r²SCAN with HSE06 band edges predicts that N<sub>Al</sub> in Ca<sub>3</sub>Al<sub>2</sub>N<sub>4</sub> in C2/c has a unpaired electrons (charge +2) of 0.00, a unpaired electrons (charge 0) of 0.00, a unpaired electrons (charge -1) of 1, a unpaired electrons (charge -2) of 2, a unpaired electrons (charge -3) of 1 and a unpaired electrons (charge -4) of 0.00.
r2SCAN gives Ti<sub>4</sub>MnRu<sub>3</sub> in P4/mmm a mean field temperature of 1540 K and a Curie Weiss temperature of 1530 K.
HSE06 predicts that C<sub>14</sub>H<sub>14</sub>MnN<sub>4</sub>O<sub>4</sub> in Iba2 has a calculated least direct gap of 3.57 eV.
r2SCAN gives Sr<sub>2</sub>InRuO<sub>6</sub> in P2<sub>1</sub>/c an energy above hull of 0.0 meV/atom, a cohesive energy of 5.15 eV/atom and a density of 6.21 g/cm³.
r2SCAN gives MnIr<sub>4</sub>Ga<sub>3</sub> in Pmmm a states at the Fermi level of 0.19 per eV per atom.
r²SCAN+SOC predicts that Ag<sub>2</sub>ZnF<sub>4</sub> in I-4 has a mean electron effective mass of 0.58 m_e.
PBEsol gives Pb<sub>Zr</sub> (site 2 of 2) in Zr<sub>3</sub>SiO in Cmcm (Pb doping level: 8.33%) a density of states within about 0.4 eV of the Fermi level of 0.504 states/eV per atom.
r²SCAN+rVV10 predicts that amorphous Zr59Y35Ti6 oxide (remark: a learned potential made the glass) has a density of 5.33 g/cm³.
HSE06 predicts that the (100) surface of MnCo3 in I4/mmm (5.2 Å film) (remark: doubtful: it includes the strain energy of another functional's geometry) has a surface energy of 1.3 J/m2.
r²SCAN+U+rVV10 shifted to the HSE06 gap predicts that Fe<sub>2</sub>VCl<sub>8</sub> in C2/m has a refractive index at 589 nm (along b) of 1.88, a refractive index at 589 nm (at 36° from a) of 2.35 and a refractive index at 589 nm (at 33° from c) of 3.31.
HSE06 with spin–orbit coupling gives mobile electrons in CsAu<sub>3</sub>S<sub>2</sub> in P-3m1 a highest power factor over relaxation time (with a coefficient of at least 100 microvolt per K, 300 K) of 12 ×10¹⁰ W/(m K² s).
r²SCAN+rVV10 predicts that CsH<sub>2</sub>Te in Cmcm has a formation energy of -0.5 eV/atom.
MACE-MPA-0 (machine-learned potential) gives WPt5 in P4/mmm a volume of 16 Å³/atom.
r²SCAN+rVV10 gives MgSnSb in Cm a bulk modulus of 37 GPa.
r2SCAN gives YAuOTe in P4/nmm a mean electron effective mass of 0.58 m_e.
r2SCAN predicts that Y<sub>3</sub>Cu<sub>4</sub>Ge<sub>2</sub>Si<sub>2</sub> in Immm has a colour CIELAB (L*) of 74, a colour CIELAB (a*) of 2, a colour CIELAB (b*) of -1 and a colour CIELAB (C*) of 2.